First-principles data

When Ba migration by the vacancy mechanism in Ba2HfO4 in Pbam (charge: 2, path: the easiest that leads in all three directions) is calculated with r2SCAN on a learned potential's paths, the 3D migration barrier is 1.46 eV.